Computed values

Calculations on sodium lithium chromium bromide (Na3Li3CrBr8) in C2/m with r²SCAN+U+rVV10 yield a saturation magnetisation μ_0M_s of 0.13 T. With r2SCAN meta-GGA, we obtain for TiVPtZn in F-43m a saturation magnetisation μ_0M_s of 0.60 T and a spin polarization of the density of states at the Fermi level of 100 %. With r2SCAN meta-GGA, we obtain for intermetallic Ti5CoZn4 in P4/mmm a saturation magnetisation μ_0M_s of 0.12 T and a spin polarization of the density of states at the Fermi level of 27 %. With r2SCAN meta-GGA, we obtain for FeNi5Rh4 in C2/m a saturation magnetisation μ_0M_s of 1.01 T and a spin polarization of the density of states at the Fermi level of -52 %. Calculations on zirconium iron nitride (Zr3Fe3N) in Fd-3m with r2SCAN meta-GGA yield a saturation magnetisation μ_0M_s of 0.61 T and a spin polarization of the density of states at the Fermi level of -40 %. With r2SCAN meta-GGA, we obtain for Na3AmF8 in I4/mmm a saturation magnetisation μ_0M_s of 0.30 T. With r2SCAN meta-GGA, we obtain for MgMnAl9 in P63/mmc a saturation magnetisation μ_0M_s of 0.12 T and a spin polarization of the density of states at the Fermi level of -41 %. Calculations on intermetallic CoIr5Al6 in Cmmm with r2SCAN meta-GGA yield a saturation magnetisation μ_0M_s of 0.054 T and a spin polarization of the density of states at the Fermi level of 43 %.